crystal & symmetry & case & method & remark & result \\
\hline
Sr2InRuO6 & C2/m & - & r2SCAN & - & largest spin moment within a sphere 1.59 μB \\
Tm$_5$B$_2$O$_6$F$_9$ & C2/c, monoclinic & - & r2SCAN & 4f levels left out & energy above hull 17 meV/atom; density 7.87 g/cm³ \\
CeNa$_2$Sb$_2$S$_6$ & C2/m, monoclinic & - & r2SCAN+rVV10 & - & field gradient Vzz (Na) 0.27 ×10²¹ V/m²; field gradient's asymmetry (Na) 0.36; quadrupole coupling size (Na) 0.690 MHz; highest NQR line (Na) 0.352 MHz; field gradient Vzz (Sb) 4.07 ×10²¹ V/m²; field gradient's asymmetry (Sb) 0.19 \\
In3Al2As5 & R3m & +4.5% uniaxial strain along [0001] & r2SCAN & - & lowest optical phonon at the zone centre (negative if imaginary) 35.98 cm⁻¹ \\
MgNb2O6 & Pbcn & - & r2SCAN & - & hole Frohlich coupling 4.72; hole polaron binding 404 meV; mean longitudinal polar phonon 80 meV \\
RbKEu2As2 & P4mm & - & HSE06 & - & calculated band gap 1.25 eV \\
Ni$_3$Co$_5$ & Pn-3m, cubic & double counting: fixed, bands: pbesol, kelvin: 600 & PBEsol+DMFT at 600 K with a fixed double counting, paramagnetic & - & paramagnet's gap by DMFT 0.0 eV; mass enhancement by DMFT 4.09; electronic heat capacity coefficient γ by DMFT, per formula unit 433.5 mJ/(mol K²); paramagnet's largest lasting local moment along one axis by DMFT 1.34 μB; largest instantaneous local moment along one axis by DMFT 1.78 μB \\
Ga$_3$Rh$_2$Ti$_3$ & P-62m, hexagonal & - & r2SCAN & - & mean Bader basin volume (Ti) 10.1 Å³; mean Bader basin volume (Rh) 19.9 Å³; mean Bader basin volume (Ga) 18.1 Å³ \\
jadarite LiNaHSiB$_3$O$_8$ & - & - & vdW-DF2 & - & formation energy -2.51 eV/atom \\
AlTi$_5$Te$_2$ & I4/mcm, tetragonal & - & r2SCAN & metallic, and in good metals electrons carry most of the heat & bulk over shear modulus 2.01; longitudinal sound speed 5.78 km/s; transverse sound speed 3.16 km/s; mean sound speed 3.52 km/s; Debye temperature 403 K; minimum lattice thermal conductivity 0.99 W/(m K) \\
WNb$_5$Ta$_4$ & P4/mmm, tetragonal & - & r2SCAN & - & elastic constant (C11) 282 GPa; elastic constant (C12) 157 GPa; elastic constant (C13) 155 GPa; elastic constant (C33) 276 GPa; elastic constant (C44) 43.4 GPa; elastic constant (C66) 39.6 GPa \\
La3Rh7Cu2 & R-3m & - & r2SCAN & - & interband ε2 (3 eV) 17; interband ε2 (5 eV) 8.3 \\